Formula; Space group; Theory; Remark; Result
CoFe₂Lu₂Si₅; Ibam; DFT-PBE; -; "unit-cell volume 574.8 Å³; number of formula units Z 4; volume per atom 14.37 Å³"
magnesium zirconium trioxide (MgZrO₃); P4mm; MACE-MPA-0 (machine-learned potential); -; "volume of the unit cell 74.70 Å³; number of atoms in the cell 5"
Ho3NbO7; P-1; DFT-r2SCAN; -; "unit-cell volume 286.7 Å³; number of atoms in the cell 22; volume per atom 13.03 Å³"
K2WCl6; Fm-3m; SevenNet-l3i5 (machine-learned potential); -; "volume of the conventional unit cell 1021 Å³; number of formula units Z 4"
Mn5FeCo4; P4/mmm; MEAM (force field); -; "volume of the unit cell 115.0 Å³; number of atoms in the cell 10"
Ga₁₆Ir₇Sc₆; Fm3̄m; DFT-r2SCAN; -; unit cell volume (116 atoms) 1884 Å³
FeNbO₆Sn₂; P4/mmm; DFT-PBE; doubtful; volume of the conventional unit cell (10 atoms) 128.5 Å³
BaPtSi3; I4mm; r2SCAN+SOC; -; "unit-cell volume 196.7 Å³; number of atoms in the cell 10"
CdZnSSe; R3m; Stillinger-Weber (force field); -; "unit-cell volume (hexagonal axes) 283.2 Å³; number of atoms in the cell 12"
In2Al2PSb3; P3m1; SOGGA; -; "unit-cell volume 233.7 Å³; number of atoms in the cell 8"
CrMo₃Zr₂; R3̄m; DFT-r2SCAN; -; "unit cell volume (hexagonal axes) 313.8 Å³; number of formula units Z 3"
rubidium hexafluorozirconate (Rb₂ZrF₆); Fm3̄m; DFT-PBEsol; -; "conventional cell volume 684.2 Å³; number of atoms in the cell 36"
PbRhPuO6; P-31c; r2SCAN+U; -; "unit cell volume 264.1 Å³; number of atoms in the cell 18"
K₄Pt₂Se₃Te; Cm; DFT-r2SCAN; -; "cell volume V 571.0 Å³; number of formula units Z 2; volume per atom 28.55 Å³"
PbTaNbV2O11; R3m; DFT-HSE06; -; volume of the conventional unit cell (hexagonal axes, Z = 3) 737.6 Å³
LiZrAsO5; C2/c; DFT-r2SCAN; -; "unit-cell volume (32 atoms) 429.0 Å³; volume per atom 13.41 Å³"
B₄Ni₂Ta; Immm; DFT-r2SCAN; -; "unit-cell volume 120.0 Å³; number of formula units Z 2; volume per atom 8.573 Å³"
lutetium sesquiselenide (Lu₂Se₃); C2/c; r2SCAN+SOC; -; unit-cell volume (20 atoms) 537.5 Å³
Sn2SiGe3; P3m1; DFT-PBE; -; unit cell volume (12 atoms) 325.8 Å³
Ba₃O₅Ti; I4/mcm; r2SCAN+rVV10; -; "unit-cell volume 625.0 Å³; number of formula units Z 4"
PtS₂Se₂Te; P1; r2SCAN+D3(BJ); -; conventional cell volume (Z = 1) 139.2 Å³
KOH·2H₂O; Pmm2; DFT-r2SCAN; -; volume of the conventional unit cell (Z = 1) 80.64 Å³
AsCuOPr; P4/nmm; DFT-HSE06; -; volume of the unit cell (Z = 2) 142.0 Å³
La2InGa3Al4; Amm2; HSE12s; -; "conventional cell volume 428.9 Å³; number of formula units Z 2"